Calculations on orthorhombic lanthanum dititanate in #36 with r2SCAN shifted to the HSE06 gap yield a static index of refraction (electronic only) of 2.18, a high-frequency dielectric constant of 4.73, a refractive index at 589 nm of 2.23, a long-wavelength Δn of 0.030, a birefringence (λ = 589 nm) of 0.033 and an Abbe number of 28. Calculations on Tl$_3$Cu$_3$Ta$_2$S$_8$ in #5 with r2SCAN+rVV10 shifted to the HSE06 gap yield a static index of refraction (electronic only) of 2.56, a high-frequency dielectric constant of 6.57, a refractive index at 589 nm of 2.76, a long-wavelength Δn of 0.113, a birefringence (λ = 589 nm) of 0.141 and an Abbe number of 9.4. Calculations on Ba3GeTe4 in Pmn21 with r2SCAN+rVV10 shifted to the HSE06 gap yield a static index of refraction (electronic only) of 2.56, a high-frequency dielectric constant of 6.53, a refractive index at 589 nm of 2.89, a long-wavelength Δn of 0.145, a birefringence (λ = 589 nm) of 0.235 and a direct absorption onset at α = 1 μm⁻¹ of 2.50 eV. With r2SCAN+U shifted to the HSE06 gap, we obtain for Li$_2$CeNiO$_4$ in #119 a static index of refraction (electronic only) of 2.06, a high-frequency dielectric constant of 4.26, a refractive index at 589 nm of 2.12, a long-wavelength Δn of 0.027, a birefringence (λ = 589 nm) of 0.025 and an Abbe number of 24. Calculations on Ca$_4$Mn$_2$O$_7$ in #64 with r2SCAN+U shifted to the HSE06 gap yield a static index of refraction (electronic only) of 1.99, a high-frequency dielectric constant of 3.96, a refractive index at 589 nm of 2.04, a long-wavelength Δn of 0.084, a birefringence (λ = 589 nm) of 0.090 and an Abbe number of 26. Calculations on Na3Li2AlSi2O8 in Cmce with r2SCAN shifted to the HSE06 gap yield a static index of refraction (electronic only) of 1.55, a high-frequency dielectric constant of 2.40, a refractive index at 589 nm of 1.56, a long-wavelength Δn of 0.003, a birefringence (λ = 589 nm) of 0.004 and an Abbe number of 67. With r2SCAN shifted to the HSE06 gap, we obtain for Li$_4$SnGeO$_6$ in #5 a static index of refraction (electronic only) of 1.80, a high-frequency dielectric constant of 3.23, a refractive index at 589 nm of 1.82, a long-wavelength Δn of 0.043, a birefringence (λ = 589 nm) of 0.046 and an Abbe number of 53. Calculations on Hg$_2$SeO$_2$F$_2$ in #13 with r2SCAN+rVV10 shifted to the HSE06 gap yield a static index of refraction (electronic only) of 2.03, a high-frequency dielectric constant of 4.11, a refractive index at 589 nm of 2.09, a long-wavelength Δn of 0.378, a birefringence (λ = 589 nm) of 0.437 and an Abbe number of 21. Calculations on TlAg$_3$ZrSe$_4$ in #215 with r2SCAN+rVV10 shifted to the HSE06 gap yield a static index of refraction (electronic only) of 2.50, a high-frequency dielectric constant of 6.27, a refractive index at 589 nm of 2.72, an Abbe number of 8.7, a direct absorption onset at α = 1 μm⁻¹ of 3.16 eV and a calculated onset–gap separation (E$_{onset}$ − E$_{gap}$) of 0.59 eV. With r2SCAN+rVV10 shifted to the HSE06 gap, we obtain for CaThBr$_6$ in #12 a static index of refraction (electronic only) of 1.86, a high-frequency dielectric constant of 3.46, a refractive index at 589 nm of 1.91, a long-wavelength Δn of 0.038, a birefringence (λ = 589 nm) of 0.042 and an Abbe number of 27. With r2SCAN shifted to the HSE06 gap, we obtain for Ba$_3$In$_2$(HPO$_3$)$_6$ in #148 a static index of refraction (electronic only) of 1.63, a high-frequency dielectric constant of 2.64, a refractive index at 589 nm of 1.64, a long-wavelength Δn of 0.006, a birefringence (λ = 589 nm) of 0.007 and an Abbe number of 65. Calculations on SrV3O7 in Pmmn with r2SCAN+U shifted to the HSE06 gap yield a static index of refraction (electronic only) of 1.93, a high-frequency dielectric constant of 3.72, a refractive index at 589 nm of 1.97, a long-wavelength Δn of 0.235, a birefringence (λ = 589 nm) of 0.246 and an Abbe number of 32. With r2SCAN+U shifted to the HSE06 gap, we obtain for BiFe(SeO$_3$)$_3$ in #19 a static index of refraction (electronic only) of 1.99, a high-frequency dielectric constant of 3.97, a refractive index at 589 nm of 2.06, a long-wavelength Δn of 0.048, a birefringence (λ = 589 nm) of 0.054 and an Abbe number of 21. With r2SCAN+U shifted to the HSE06 gap, we obtain for BaMn$_2$(PO$_4$)$_2$ in #142 a static index of refraction (electronic only) of 1.75, a high-frequency dielectric constant of 3.07, a refractive index at 589 nm of 1.77, a long-wavelength Δn of 0.011, a birefringence (λ = 589 nm) of 0.012 and an Abbe number of 60. Calculations on Sr$_2$Ge$_2$Se$_5$ in #14 with r2SCAN+rVV10 shifted to the HSE06 gap yield a static index of refraction (electronic only) of 2.63, a high-frequency dielectric constant of 6.91, a refractive index at 589 nm of 2.92, a long-wavelength Δn of 0.034, a birefringence (λ = 589 nm) of 0.096 and a direct absorption onset at α = 1 μm⁻¹ of 2.39 eV. With r2SCAN shifted to the HSE06 gap, we obtain for BaSrDyNbO$_6$ in #2 a static index of refraction (electronic only) of 2.04, a high-frequency dielectric constant of 4.15, a refractive index at 589 nm of 2.08, a long-wavelength Δn of 0.016, a birefringence (λ = 589 nm) of 0.017 and an Abbe number of 31. Calculations on ZnNbF$_6$ in #12 with r2SCAN shifted to the HSE06 gap yield a static index of refraction (electronic only) of 1.52, a high-frequency dielectric constant of 2.32, a refractive index at 589 nm of 1.55, a long-wavelength Δn of 0.012, a birefringence (λ = 589 nm) of 0.014 and a direct absorption onset at α = 1 μm⁻¹ of 2.38 eV. Calculations on Bi$_2$CoTiO$_6$ in #6 with r2SCAN+U shifted to the HSE06 gap yield a static index of refraction (electronic only) of 2.29, a high-frequency dielectric constant of 5.24, a refractive index at 589 nm of 2.39, a long-wavelength Δn of 0.076, a birefringence (λ = 589 nm) of 0.092 and a direct absorption onset at α = 1 μm⁻¹ of 3.27 eV. Calculations on C$_4$H$_7$NO$_4$ (aminosuccinic acid) in #4 with r2SCAN+rVV10 shifted to the HSE06 gap yield a static index of refraction (electronic only) of 1.62, a high-frequency dielectric constant of 2.61, a refractive index at 589 nm of 1.63, a long-wavelength Δn of 0.172, a birefringence (λ = 589 nm) of 0.182 and an Abbe number of 63. With r2SCAN+rVV10 shifted to the HSE06 gap, we obtain for Na$_3$Bi$_2$NpTe$_6$ in #12 a static index of refraction (electronic only) of 3.05, a high-frequency dielectric constant of 9.27, a refractive index at 589 nm of 3.53, a long-wavelength Δn of 0.223, a birefringence (λ = 589 nm) of 0.388 and a direct absorption onset at α = 1 μm⁻¹ of 2.46 eV. With r2SCAN shifted to the HSE06 gap with spin–orbit coupling, we obtain for Rb$_4$CaU$_3$O$_{12}$ in #229 a static index of refraction (electronic only) of 1.98, a high-frequency dielectric constant of 3.91, a refractive index at 589 nm of 2.03, an Abbe number of 22, a direct absorption onset at α = 1 μm⁻¹ of 3.54 eV and a calculated onset–gap separation (E$_{onset}$ − E$_{gap}$) of 0.19 eV. Calculations on Cs$_2$Sc$_2$Sb$_2$O$_7$ in #164 with r2SCAN shifted to the HSE06 gap yield a static index of refraction (electronic only) of 1.77, a high-frequency dielectric constant of 3.14, a refractive index at 589 nm of 1.81, a long-wavelength Δn of 0.032, a birefringence (λ = 589 nm) of 0.039 and an Abbe number of 28. Calculations on EuCu$_2$SiS$_4$ in #121 with r2SCAN shifted to the HSE06 gap yield a static index of refraction (electronic only) of 2.48, a high-frequency dielectric constant of 6.13, a refractive index at 589 nm of 2.64, a long-wavelength Δn of 0.172, a birefringence (λ = 589 nm) of 0.208 and a direct absorption onset at α = 1 μm⁻¹ of 2.60 eV. With r2SCAN+rVV10 shifted to the HSE06 gap, we obtain for C28H26N2Te2 in P-1 a static index of refraction (electronic only) of 2.01, a high-frequency dielectric constant of 4.05, a refractive index at 589 nm of 2.28, a long-wavelength Δn of 0.444, a birefringence (λ = 589 nm) of 0.881 and a direct absorption onset at α = 1 μm⁻¹ of 1.95 eV.